La3CoGa (space group C2/m) by r2SCAN meta-GGA → average net Bader charge per La atom 0.88 e, average net Bader charge per Co atom -1.30 e, average net Bader charge per Ga atom -1.35 e
monoclinic Ca2Pd2Ru2SiGe3 (space group C2, #5) by PET-OMat-S (machine-learned potential) → mean atomic volume 18 A^3/atom
cubic CaRh (space group Pm-3m, #221) by r2SCAN meta-GGA → net magnetic moment μ 0.0 μB per atom
rhombohedral ZnFe2GeN4 (space group R-3m, #166) by r2SCAN meta-GGA → net magnetic moment μ 0.0 μB per atom